Task: estimate the PBEsol+D3(BJ) result for CaAuAs (#189).
Answer: ΔE relative to P-6m2 -47.55 meV per atom